Simulation summary

r²SCAN gives Y4Zn2GaAl [R-3m] an Y 4d projected DOS at the Fermi level (states/eV per Y atom) of 0.93, a Zn 3d projected DOS at the Fermi level (states/eV per Zn atom) of 0.013, a Ga 4s projected DOS at the Fermi level (states/eV per Ga atom) of 0.024, a Ga 4p projected DOS at the Fermi level (states/eV per Ga atom) of 0.081 and an Al 3p projected DOS at the Fermi level (states/eV per Al atom) of 0.077.

r²SCAN gives Ag5BiSe4 [C2/m] a computed minimum direct energy gap of 0.52 eV and a computed electronic band gap Eg with SOC included of 0.00 eV.

r²SCAN gives Sr3IrZn3 [C2/m, no. 12] a Sr 4d projected DOS at the Fermi level (states/eV per Sr atom) of 0.65, an Ir 5d projected DOS at the Fermi level (states/eV per Ir atom) of 0.44 and a Zn 3d projected DOS at the Fermi level (states/eV per Zn atom) of 0.007.

r²SCAN with HSE06 band edges predicts that N at the S position in SrAl2S4 [Fddd, no. 70] (site 32h at 0.01 0.35 0.5) has a zero-phonon line (ZPL) for electron capture at q = 0 of 3.35 eV, a Franck-Condon shift dFC for capture of an electron by a center of charge 0 of 1.01 eV, an average vibrational quantum for electron capture by a centre of charge 0 of 41 meV, a classical activation energy for non-radiative electron capture by a centre of charge 0 of 1.36 eV, a luminescence band maximum for radiative capture of an electron by the defect with charge 0 of 2.34 eV and a spectral width of the emission at T = 300 K (e⁻ capture, initial q = 0) of 0.59 eV.

r²SCAN shifted to the HSE06 gap gives KNaRuF6 [P-31c, no. 163] a static index of refraction (electronic only) of 1.47, an ε∞ of 2.17, a n at 589 nm of 1.49, a zero-frequency electronic birefringence Δn(0) of 0.017, a Δn(589 nm) of 0.022 and a lowest photon energy with direct absorption coefficient α_dir ≥ 1 μm⁻¹ of 2.57 eV.

r²SCAN predicts that Sc4SiTeSe2 [P2/m, no. 10] has an elastic constant C46 of 17.3 GPa.

r²SCAN+rVV10 gives Sb2O3 [C2/m, no. 12] an electron effective mass of 0.46 m0.

r²SCAN predicts that BaAgAuF6 [C2, no. 5] has a refractive index for light polarized along the b axis of 1.689, a n for E ∥ (θ = 3° from z, φ = 0° from x) of 1.826 and a n for E ∥ (θ = 87° from z, φ = 180° from x) of 2.480.

r²SCAN+rVV10 gives melt-quenched amorphous As0.3Ge0.3Te0.28Se0.12 (remark: a learned potential made the glass) a density ρ of 5.063 g/cm3, a Young's modulus of elasticity of 26.115 GPa, a mean coordination number of 2.900, a mean bond length ⟨d⟩ of 2.540 Å and a formation energy of 0.029 eV atom⁻¹.

r²SCAN+SOC predicts that free carriers (electrons) in Zn2InSbO6 [R3, no. 146] has a Seebeck coefficient S at T = 900 K and doping concentration 1e+18 cm⁻³ of -450 μV K⁻¹, a Seebeck coefficient S at T = 900 K and doping concentration 1e+19 cm⁻³ of -256 μV K⁻¹ and a Seebeck coefficient S at T = 900 K and doping concentration 1e+20 cm⁻³ of -97 μV K⁻¹.

r²SCAN+rVV10 gives melt-quenched amorphous Sn0.56Mg0.23Zn0.16W0.05O1.66 (remark: a learned potential made the glass) a density ρ of 5.894 g/cm3, a Young's modulus of elasticity of 114.622 GPa, a mean cation coordination number of 5.407, a mean bond length ⟨d⟩ of 2.042 Å and a formation energy of -1.977 eV atom⁻¹.

r²SCAN predicts that the Ag2SiS3 (001) surface [P21/c, no. 14] (outermost layer half a layer of Ag, subsurface 2 S, Ag, S, 2 Si, S, Ag, 2 S and 2 Ag) has an azimuthally averaged tensile surface stress of -0.3 N/m.